First-principles data

* CoRh [Imma]: DFT-PBE volume of the conventional unit cell 203.8 Å³, number of formula units Z 8, volume per atom 12.74 Å³
* PtZrSe₂Te₂ [P-3m1]: rev-vdW-DF2 unit cell volume (Z = 1) 154.8 Å³
* AlGa₃P₂SbAs [P1]: DFT-PBEsol volume of the conventional unit cell 363.6 Å³, number of formula units Z 2, volume per atom 22.72 Å³
* Hf4RhCu [P4/mmm]: r2SCAN+rVV10 unit-cell volume 110.6 Å³, number of atoms in the cell 6, volume per atom 18.43 Å³
* Ca₃Sr₃GeO₈ [C2/m]: DFT-PBEsol cell volume V 453.9 Å³, number of formula units Z 2
* Ga₄LuYb [P-3m1]: DFT-r2SCAN volume of the conventional unit cell (12 atoms) 233.0 Å³, volume per atom 19.42 Å³
* Ga₄InAlP₃As₃ [P1]: DFT-PBEsol unit cell volume 266.6 Å³, number of formula units Z 1, volume per atom 22.22 Å³
* X2-Y2SiO5 [C2/c]: DFT (LDA) unit cell volume (64 atoms) 817.9 Å³
* MnFr₂I₂Cl₄ [I4/mmm]: HSEsol (remark: doubtful: the cells may differ in a second way, such as a distortion that only some of them made, so their differences needn't come from the stated change) cell volume V 600.6 Å³, number of formula units Z 2
* CuTi₅ [P4/mmm]: MACE-MPA-0 (machine-learned potential) unit-cell volume (6 atoms) 98.18 Å³
* CuTiO₅Te [P-1]: r2SCAN+rVV10 unit cell volume 208.5 Å³, number of formula units Z 2
* B20 MnSi: DFT-r2SCAN unit cell volume (Z = 4) 94.56 Å³
* LiNa₃H₄ [Pm-3m]: PET-MAD-S 1.6+D3(BJ) (machine-learned potential) unit-cell volume (8 atoms) 95.32 Å³, volume per atom 11.91 Å³
* WTaSe₄ [P-6m2]: rev-vdW-DF2 unit cell volume 128.1 Å³, number of atoms in the cell 6
* C17H11MnN5S2 [C2/c]: r2SCAN+rVV10 unit cell volume 1669 Å³, number of formula units Z 4
* TaTiN [P31m]: MACE-MPA-0 (machine-learned potential) volume of the conventional unit cell 115.9 Å³, number of atoms in the cell 9